With r2SCAN with HSE06 band edges, we obtain for HfC on a BP(110) substrate (remark: this method failed a lab check: a barrier's change between two contacts on one III–V crystal; this method failed a lab check: a barrier's change between two nitrides or other such compounds on Si or Ge) a Schottky barrier to the conduction band of 1.24 eV and a Schottky barrier to the valence band of 0.708 eV.
Calculations on Si₃O₄ [C2] with DFT-r2SCAN yield a magnetic moment of 0.00 μB/atom.
With DFT-r2SCAN, we obtain for Pd15AgSn4 [P4/mmm] an unscreened intraband plasma energy of 2.56 eV, a minimum unscreened plasma energy over polarizations of 1.94 eV, a Q_LSP (−ε′/ε″) at 633 nm of 0.28, a solar-weighted absorptance of an optically thick sample of 35 %, a T_lum (film thickness 10 nm) of 18 % and a width of the energy range where the principal components of Re ε differ in sign of 0.00 eV.
With DFT-r2SCAN, we obtain for La₄AgAu₃ [Pm] a resistivity × MFP, worst axis of 33.1 ×10⁻¹⁶ Ω m².
With DFT-r2SCAN, we obtain for Hf₄CoZn₃ [P4/mmm] a volume scaling exponent of the magnetic moment of 1.32 and a modulus of hydrostatic compression of 129 GPa.
With r2SCAN+rVV10, we obtain for Ca3P [Pnma] an intraband plasma frequency of 1.07 eV, an RMS Fermi velocity of 2.21 ×10⁵ m/s, a bulk resistivity × electron mean free path of 101 ×10⁻¹⁶ Ω m², a plasma frequency along the direction where it is lowest of 0.71 eV, a Drude plasma energy (maximum over directions) of 1.41 eV and a ρ × λ (best axis) of 63.5 ×10⁻¹⁶ Ω m².
Calculations on X2-scandium monosilicate with DFT-r2SCAN (remark: without LO-TO splitting) yield a highest Γ-point phonon frequency of 1015 1/cm.
Calculations on Ba₂ZnSbAs [P2₁/m] with r2SCAN+rVV10 shifted to the HSE06 gap yield a n∞ of 3.11, an electronic dielectric constant of 9.65, a refractive index at a wavelength of 589 nm of 3.67, a long-wavelength birefringence of 0.566, a Δn(589 nm) of 0.604 and a direct absorption edge (α = 1 μm⁻¹) of 1.35 eV.
With DFT-r2SCAN, we obtain for the 119Sn Mössbauer parameters of PdPt₁₂Sn₃ [P4/mmm] a ⟨δ⟩ relative to CaSnO₃ or SnO₂ of 1.32 mm/s.
With DFT-r2SCAN, we obtain for Sc₂ZrAuN [P4/mmm] an imaginary dielectric function ε2 (interband only) at 0.5 eV of 31, an imaginary dielectric function ε2 (interband only) at 0.75 eV of 19, an imaginary dielectric function ε2 (interband only) at 1 eV of 17, an imaginary dielectric function ε2 (interband only) at 1.25 eV of 17, an imaginary dielectric function ε2 (interband only) at 1.5 eV of 15 and an imaginary dielectric function ε2 (interband only) at 2 eV of 16.
With r2SCAN+D3(BJ), we obtain for BeZnSe₂ [R3̄m] a N(E) within ~0.2 eV of EF of 0.134 states/eV per atom.
With DFT-r2SCAN, we obtain for the (011) face of KSrTiRuO₆ [Pmmm] a surface formation energy of 1.54 J m⁻².